First-principles data

We ran LDA on Fe3Rh2 [P4/mmm] and found that its magnetic moment is 10.59 μB per formula unit. When ReSeS [F-43m] is calculated with r²SCAN+rVV10, the total spin moment per formula unit is 0.00 μB. When LuCoH6 [R-3m] is calculated with r2SCAN, the magnetic moment is 0.00 μB per formula unit. We ran PBEsol on NiPd3Co4 [C222] (remark: another spin order may be lower) and found that its magnetic moment per formula unit is 8.89 μB.